Computed values

UNi2P2 (space group I4/mmm), (100) surface, 5.6 Å film; CHGNet 0.3.0 (machine-learned potential); γ_surf 1.27 J/m2
CoAsTe (space group P21/c), (100) surface, no spin; r2SCAN+rVV10; γ_surf 0.75 J/m2
Mg2Mn3O8 (space group P6_3mc), (10-10)-oriented surface; r2SCAN+U; γ_surf 1.57 J/m2
Mg2Ga (space group P6_3/mmc), (0001)-oriented surface, 21.6 Å film; PET-OMAD-S (machine-learned potential); γ_surf 0.55 J/m2
DyCoSn (space group Pnma), (101) surface, ending in DySn over Dy; DFT-r2SCAN; γ_surf 1.07 J/m2
UMoC2 (space group Pnma), (001) surface, 16.5 Å film; LDA+SOC (remark: doubtful: it includes the strain energy of another functional's geometry); γ_surf 3.40 J/m2
Zr6Zn5Ga (space group Immm), (1 0 0)-oriented surface, terminated by Zr6Zn5Ga over Zr6Zn5Ga; DFT-r2SCAN; γ_surf 1.76 J/m2
WMo (space group Cmmm), (0 0 1)-oriented surface; DFT-PBEsol; γ_surf 3.35 J/m2
Y5Bi4S (space group I4/m), (0 0 1)-oriented surface, 9.2 Å film; DFT-PBEsol; γ_surf 0.54 J/m2
LaMg3Sb5Se6S6 (space group Cm), (0 0 1)-oriented surface; DFT-r2SCAN; γ_surf 0.12 J/m2
Ca5Al6V4O24 (space group C2), (130) surface; DFT-r2SCAN (remark: perhaps lowered by a distortion); γ_surf 0.94 J/m2
Ta2VF12 (space group P-1), (0 1 0)-oriented surface, terminated by half a layer of F over Ta, half a layer of F and V; r2SCAN+U+rVV10; γ_surf 0.31 J/m2